Calculated properties

| Formula | Space group | Method | Result |
|---|---|---|---|
| Mg4IrPd3 | P4/mmm, No. 123 | r2SCAN meta-GGA | C11 206 GPa; C12 51.8 GPa; C13 92.0 GPa; C33 169 GPa; C44 71.5 GPa; C66 27.0 GPa |
| Cu6MnWSe8 | P-4m2 | r2SCAN meta-GGA | C11 64.7 GPa; C12 24.2 GPa; C13 21.2 GPa; C33 72.9 GPa; C44 19.7 GPa; C66 20.5 GPa |
| CeNi4B | P6/mmm, No. 191 | r2SCAN meta-GGA | C11 271 GPa; C12 105 GPa; C13 120 GPa; C33 290 GPa; C44 72.1 GPa |
| Fe3Pd4 | C2/m, No. 12 | r2SCAN meta-GGA | C44 83.1 GPa; C55 58.6 GPa; C66 82.0 GPa; C15 -22.4 GPa; C25 -11.7 GPa; C35 25.3 GPa |
| FeCo2SnN | P4/mmm | r2SCAN meta-GGA | C11 312 GPa; C12 141 GPa; C13 105 GPa; C33 338 GPa; C44 70.2 GPa; C66 104 GPa |
| CuAlTe2 | Pm, No. 6 | r²SCAN+rVV10 | C11 87.3 GPa; C12 2.7 GPa; C13 12.0 GPa; C22 87.5 GPa; C23 11.7 GPa; C33 23.0 GPa |
| Sc2ZrP | Cmcm, No. 63 | r2SCAN meta-GGA | C44 47.9 GPa; C55 85.0 GPa; C66 71.3 GPa |
| C12H8CuN8NiO4 | C2/c, No. 15 | r²SCAN+rVV10 | C44 6.6 GPa; C55 12.4 GPa; C66 38.0 GPa; C15 -17.3 GPa; C25 -5.5 GPa; C35 -6.4 GPa |
| Lu2SiO5 | P21/c | r2SCAN meta-GGA | C44 83.8 GPa; C55 23.6 GPa; C66 80.2 GPa; C15 -9.9 GPa; C25 -4.4 GPa; C35 -31.5 GPa |
| Sr2AgZn4Ga3 | P-4m2, No. 115 | r2SCAN meta-GGA | C11 108 GPa; C12 17.1 GPa; C13 49.8 GPa; C33 89.1 GPa; C44 30.8 GPa; C66 21.5 GPa |
| YFeNiSi2 | I-4m2, No. 119 | r2SCAN meta-GGA | C11 230 GPa; C12 68.5 GPa; C13 85.6 GPa; C33 217 GPa; C44 96.5 GPa; C66 73.6 GPa |
| BaSr6Zn2 | C2/m, No. 12 | r2SCAN meta-GGA | C44 8.9 GPa; C55 7.3 GPa; C66 9.9 GPa; C15 0.2 GPa; C25 -1.5 GPa; C35 -0.8 GPa |